Simulation summary

Within r2SCAN shifted to the HSE06 gap, tetragonal K2PaNbO6 (space group P4mm) is found to have a zero-frequency electronic refractive index of 2.02, an ε_∞ of 4.09, a refractive index at a wavelength of 589 nm of 2.08, a long-wavelength refractive-index anisotropy of 0.030, a 589 nm birefringence of 0.039 and a reciprocal dispersive power of 26.

Within r2SCAN, orthorhombic SrAuZn2Sn (space group Imm2) is found to have a real part ε_1 of the complex permittivity for 633 nm light of -12 and an imaginary dielectric function ε_2(633 nm) of 25.

Within r2SCAN+SOC, holes in orthorhombic HgZnSe2 (space group Pmn21) (remark: The undoped crystal's own electrons and holes change the coefficient by 10 μV/K or more up to 10¹⁸ per cm³ at 600 K and up to 10¹⁹ at 900 K, and the second set's often at heavier doping and lower temperature too. Those values, of which some even have their sign reversed, hang on the gap, and on giving electrons and holes the same relaxation time. r2SCAN usually makes a gap too narrow. HSE06 gives these bands a gap of 0.81 eV) is found to have a Seebeck coefficient (1e+18 cm⁻³ doping, 900 K) of -129 μV K⁻¹, a Seebeck coefficient (1e+19 cm⁻³ doping, 900 K) of 226 μV K⁻¹, a Seebeck coefficient (1e+20 cm⁻³ doping, 900 K) of 223 μV K⁻¹ and a Seebeck coefficient (1e+21 cm⁻³ doping, 900 K) of 99 μV K⁻¹.

Within r2SCAN+rVV10, La4RuCl5 (space group C2/m) is found to have a reflectance trough wavelength of 740 nm and a R_min at the reflectivity dip of 21 %.

Nd on Cd's site in Mg3CdTe4 (space group P-43m) was studied in r2SCAN+rVV10 with HSE06 band edges (remark: further charges may be stable), where its number of unpaired electrons outside 4f shells in charge state +1 equals 0.00 and its number of unpaired electrons outside 4f shells in charge state 0 equals 1.

Within r2SCAN, hexagonal Hf3Ti3CoAs2 (space group P-62m) is found to have a plasma frequency of 3.18 eV, a root mean square (RMS) electron velocity on the Fermi surface of 2.95 ×10⁵ m/s, a resistivity–mean free path product (ρλ) of 14.8 ×10⁻¹⁶ Ω m², an ω_p,min of 1.96 eV, a ħω_p (max) of 4.76 eV and a best-axis ρλ of 6.54 ×10⁻¹⁶ Ω m².

Within r2SCAN, D019 CrCo3 is found to have a local magnetic moment on Cr of -2.78 μ_B and a local magnetic moment on Co of 1.54 μ_B.

The (112) facet of tetragonal Hf3ZrO8 (space group I-42m) (terminated by 2 O over 2 O and Hf3Zr, from the bulk band edges) was studied in r2SCAN, where its valence band maximum below the vacuum level equals 7.56 eV.

Within HSE06, MnAg8 (space group I4/mmm) (remark: not the ground state) is found to have a mean density of states in a window of roughly ±0.2 eV centred on E_F of 0.264 states/eV per atom, a spin polarization near the Fermi level of -9.05 % and a maximum site-projected spin moment of 4.695 μ_B.

tetragonal PuP2S6 (space group P42/m) was studied in r2SCAN+rVV10, where its bulk/shear modulus ratio equals 1.97, its v_l equals 3.29 km s⁻¹, its transverse elastic wave velocity v_t equals 1.81 km s⁻¹, its v_m equals 2.02 km s⁻¹, its T_D equals 205 K and its minimal lattice thermal conductivity (k_min) equals 0.45 W m-1 K-1.

monoclinic Sc2Ir2Ga3 (space group C2/m) was studied in r2SCAN, where its σ_abs/V for a small spherical nanoparticle in water at λ = 400–700 nm equals 15 μm²/μm³ and its σ_abs/V for a small spherical nanoparticle in water at λ = 700–1350 nm equals 5.9 μm²/μm³.

Within r2SCAN, rhombohedral Sc8CAs3S3 (space group R-3m) is found to have a plasma frequency of 2.91 eV, a root mean square (RMS) electron velocity on the Fermi surface of 3.53 ×10⁵ m/s, a resistivity–mean free path product (ρλ) of 22.1 ×10⁻¹⁶ Ω m², an ω_p,min of 2.71 eV, a ħω_p (max) of 3.01 eV and a best-axis ρλ of 20.7 ×10⁻¹⁶ Ω m².